With PBEsol+DMFT, we obtain for RhAu (space group I4<sub>1</sub>/amd) a largest long-lived d-shell local moment in the paramagnetic state of 0.360 Bohr magnetons, a maximum short-time (τ = 0) d-shell moment of 1.293 Bohr magnetons and a quasiparticle mass enhancement of 1.403.
Calculations on Cu<sub>3</sub>In (space group Pm-3m) with HSE06 (remark: doubtful: it includes the strain energy of another functional's geometry) yield an E<sub>f</sub> of -0.03 eV atom⁻¹.
Calculations on CoCuO<sub>4</sub> (space group Cmmm) (at the lattice parameters of IrCuO<sub>4</sub>) with PBEsol (remark: doubtful) yield a VRH shear modulus G of 36.21 GPa, a Hill Young's modulus E<sub>H</sub> of 90.87 GPa, a ν<sub>VRH</sub> of 0.255, a longitudinal sound speed in the polycrystalline material of 4.674 km s⁻¹, a S-wave velocity of the polycrystalline material of 2.681 km s⁻¹ and a Debye temperature from elastic wave velocities of 408.2 K.
Calculations on N on O's site in alpha-PbO2-type SnO2 (space group Pbcn) with r2SCAN with HSE06 band edges yield a triple donor level (3+/2+) below E<sub>c</sub> of 2.34 eV, an acceptor level (0/-) above E<sub>v</sub> of 2.93 eV and an acceptor level (0/-) below E<sub>c</sub> of 0.20 eV.
Calculations on normal spinel Mg2TiO4 (space group Fd-3m) (at 300 K) with r2SCAN yield a cubic anharmonicity of the forces at classical thermal amplitudes as a percentage of the harmonic term of 15, a Γ<sub>4ph</sub> as a percentage of Γ<sub>total</sub> for heat-carrying phonons of 4 and a tunnelling contribution as a percentage of thermal conductivity of 2.
Calculations on tetragonal MgAg₂SiTe₄ (space group I4̄2m) (temperature: 600, bands: hse06, carriers: holes, doping: 19) with phonons at Γ and the response to a field (r2SCAN) yield an ε<sub>s</sub> (AMSET input) of 9.9 and an effective PO phonon energy ħω_PO of 27 meV.
Calculations on BaGa2H2 (space group P-3m1) with r2SCAN yield a colour parameter L* of 69, a CIE a* of 1, a CIE b* of -3 and a chroma (C*<sub>ab</sub>) of 3.
With SevenNet-0 (machine-learned potential), we obtain for TaMo<sub>8</sub> (space group I4/mmm) an elastic stiffness coefficient c<sub>44</sub> of 24.50 GPa, a max. Γ phonon freq. (computed cell) of 198.6 cm^-1, a ν<sub>VRH</sub> of 0.436, a longitudinal sound speed in the polycrystalline material of 5.069 km s⁻¹, a S-wave velocity of the polycrystalline material of 1.705 km s⁻¹ and a Debye temperature from elastic wave velocities of 228.4 K.
Calculations on YIn3S6 (space group P21/m) with r2SCAN yield an elastic stiffness C44 of 20.6 GPa, an elastic stiffness C55 of 33.2 GPa, an elastic stiffness C66 of 34.6 GPa, an elastic stiffness C15 of 6.1 GPa, an elastic stiffness C25 of 2.2 GPa and an elastic stiffness C35 of 7.4 GPa.
With r2SCAN, we obtain for ordered SrIn<sub>0.5</sub>Ga<sub>0.5</sub> (space group P4/mmm) a volume dependence of the magnetic moment, ∂ln m/∂ln V of 8.14 and a bulk modulus of 27.2 GPa.
With r2SCAN, we obtain for CaGdCuSe<sub>2</sub>S (space group Cmcm) an electron density-of-states effective mass of 0.98 m_0, an effective density of states in the conduction band at 300 K of 2.4e+19 per cm³, an energy of the next same-spin conduction band above the lowest conduction band of 0.45 eV, an effective hole mass of 1.1 m_0, a m*<sub>DOS</sub>,h of 1.1 m_0 and an effective density of states in the valence band at 300 K of 3e+19 per cm³.
Calculations on SrPbMnCl<sub>6</sub> (space group P-31c) with r2SCAN+U+rVV10 yield a shortest Mn–Cl distance of 2.55 Å, a shortest Sr–Cl distance of 2.87 Å and a shortest Pb–Cl distance of 2.90 Å.
Calculations on Ca<sub>2</sub>NiIrO<sub>6</sub> (space group C2/m) with r2SCAN+U yield a bulk modulus B<sub>0</sub> of 155 GPa.
With PBEsol, we obtain for a sheet of BiSbTe<sub>3</sub> (uniaxially strained by +4% along a shortest lattice vector, transverse dimensions unchanged) an ionization energy of 5.21 eV.
With r2SCAN+rVV10, we obtain for C<sub>10</sub>H<sub>9</sub>Cl<sub>2</sub>N<sub>3</sub>O<sub>5</sub> (space group P-1) an electron density-of-states effective mass of 18 m_0, an effective density of states in the conduction band at 300 K of 2e+21 per cm³, an energy difference between the first and second conduction bands of 0.13 eV, an effective hole mass of 9.7 m_0, a m*<sub>DOS</sub>,h of 9.5 m_0 and an effective density of states in the valence band at 300 K of 7.3e+20 per cm³.
With HSE06, we obtain for aluminum on the zinc site in Zn<sub>2</sub>TaN<sub>3</sub> (space group Cmc2<sub>1</sub>) a donor level (+/0) above E<sub>v</sub> of 3.16 eV, a donor level (+/0) below E<sub>c</sub> of 0.33 eV, an acceptor level (0/-) above E<sub>v</sub> of 3.32 eV and an acceptor level (0/-) below E<sub>c</sub> of 0.17 eV.